Calculated properties

Ru₂Si–AlP(001) interface by r2SCAN with HSE06 band edges (remark: this method failed a lab check: a barrier's change between two contacts on one III–V crystal; this method failed a lab check: a barrier's change between two nitrides or other such compounds on Si or Ge) -> Ec − EF at the interface 0.696 eV, EF − Ev at the interface 1.56 eV
TiSi₂–Si(001) interface by r2SCAN with HSE06 band edges -> Ec − EF at the interface 0.450 eV, EF − Ev at the interface 0.669 eV; vs observed: TiSi2 on Si: Schottky barrier for electrons = 0.6 eV (n-type, highest reported value), Schottky barrier for holes = 0.51 eV (p-type)
Cr3Si on 4H-SiC(000-1) by r2SCAN with HSE06 band edges (remark: this method failed its lab check) -> Ec − EF at the interface 1.18 eV, EF − Ev at the interface 1.95 eV
orthorhombic Si₂CN₄(100) with a tetragonal Ta₂Ni(110) overlayer by r2SCAN+rVV10 with HSE06 band edges (remark: this method failed a lab check: a barrier's change between two metals on one substrate) -> Ec − EF at the interface 3.18 eV, EF − Ev at the interface 2.59 eV
Au₃In–diamond(001) interface by r2SCAN with HSE06 band edges (remark: this method failed its lab check) -> Ec − EF at the interface 4.41 eV, EF − Ev at the interface 0.89 eV
ErGa2 on β-Ga2O3(001) by r2SCAN with HSE06 band edges (remark: this method failed its lab check; 4f levels left out) -> Ec − EF at the interface -0.12 eV, EF − Ev at the interface 4.30 eV
Os–AlP(001) interface by r2SCAN with HSE06 band edges (remark: this method failed a lab check: a barrier's change between two contacts on one III–V crystal; this method failed a lab check: a barrier's change between two nitrides or other such compounds on Si or Ge) -> Ec − EF at the interface 0.59 eV, EF − Ev at the interface 1.67 eV
Er3Si5 on Si(001), with segregated Se by r2SCAN with HSE06 band edges (remark: this method failed a lab check: a barrier's change on adding atoms; 4f levels left out) -> Ec − EF at the interface 0.223 eV, EF − Ev at the interface 0.896 eV
TiZn₃–Ga₂AsSb(001) interface by r2SCAN with HSE06 band edges (remark: this method failed its lab check) -> Ec − EF at the interface 0.18 eV, EF − Ev at the interface 0.24 eV
HfMo₂–ZnTe(110) interface by r2SCAN with HSE06 band edges (remark: this method failed its lab check) -> Ec − EF at the interface 0.78 eV, EF − Ev at the interface 1.17 eV
cubic ZnS(110) with an orthorhombic Zr₂Se(100) overlayer by r2SCAN+rVV10 with HSE06 band edges (remark: this method failed a lab check: a barrier's change between two metals on one substrate) -> Ec − EF at the interface 0.970 eV, EF − Ev at the interface 2.43 eV
Pm-3m MgAg(111) on P63mc CdS(10-10) by r2SCAN+rVV10 with HSE06 band edges (remark: this method failed a lab check: a barrier's change between two metals on one substrate) -> Ec − EF at the interface 0.10 eV, EF − Ev at the interface 2.09 eV
Au(001) on MgWO4(−111) (wolframite structure) by r2SCAN+rVV10 with HSE06 band edges -> Ec − EF at the interface 0.93 eV
Fm-3m LuS(100) on Cmcm InVO4(001) by r2SCAN+rVV10 with HSE06 band edges (remark: this method failed a lab check: a barrier's change between two metals on one substrate) -> Ec − EF at the interface 0.393 eV, EF − Ev at the interface 4.26 eV
tetragonal Si₃Ge(112) [diamond structure (110)] with a cubic LuMg(110) overlayer by r2SCAN+rVV10 with HSE06 band edges (remark: this method failed a lab check: a barrier's change between two metals on one substrate) -> Ec − EF at the interface 0.28 eV, EF − Ev at the interface 0.54 eV
Ni(111) on LaGaO3(100) (orthorhombic perovskite structure) by r2SCAN+rVV10 with HSE06 band edges -> Ec − EF at the interface 2.03 eV
TiPt₃–diamond(001) interface by r2SCAN with HSE06 band edges (remark: this method failed its lab check) -> Ec − EF at the interface 4.18 eV, EF − Ev at the interface 1.12 eV
tetragonal Cu₂HgSiTe₄(001) with a hexagonal AlB₂(101̄1) overlayer, coincidence cell 2 by r2SCAN+rVV10 with HSE06 band edges (remark: this method failed a lab check: a barrier's change between two metals on one substrate) -> Ec − EF at the interface 0.132 eV, EF − Ev at the interface 0.562 eV
Ti₂CCl₂ contact to arsenene monolayer by r2SCAN+rVV10 with HSE06 band edges (remark: this method failed a lab check: a barrier's change between two contacts, against spectra) -> Ec − EF at the interface 1.127 eV, EF − Ev at the interface 0.978 eV
Ru(0001) contact to antimonene monolayer by r2SCAN+rVV10 with HSE06 band edges (remark: this method failed a lab check: a barrier's change between two contacts, against spectra) -> Ec − EF at the interface 0.895 eV, EF − Ev at the interface 0.575 eV
Td-WTe₂ contact to PtTe₂ monolayer by r2SCAN+rVV10 with HSE06 band edges (remark: this method failed a lab check: a barrier's change between two contacts, against spectra) -> Ec − EF at the interface 0.857 eV, EF − Ev at the interface -0.206 eV
P63/mmc AuSn(10-10) on P63/mmc CaIn2P2(0001) by r2SCAN+rVV10 with HSE06 band edges (remark: this method failed a lab check: a barrier's change between two metals on one substrate) -> Ec − EF at the interface 1.14 eV, EF − Ev at the interface 0.00332 eV
monolayer WSe2 on Y(0001) by r2SCAN+rVV10 with HSE06 band edges (remark: this method failed a lab check: a barrier's change between two contacts, against spectra) -> Ec − EF at the interface 0.847 eV, EF − Ev at the interface 0.903 eV
CuPd(110) deposited on LiTaO₃(101̄0) (lithium niobate type) by r2SCAN+rVV10 with HSE06 band edges -> Ec − EF at the interface 1.88 eV